Simulation summary

* fcc copper: DFT-PBEsol unit cell volume 45.04 Å³, number of atoms in the cell 4, volume per atom 11.26 Å³
* Ag2CuIn in P3m1: DFT (r2SCAN) unit cell volume (Z = 1) 69.85 Å³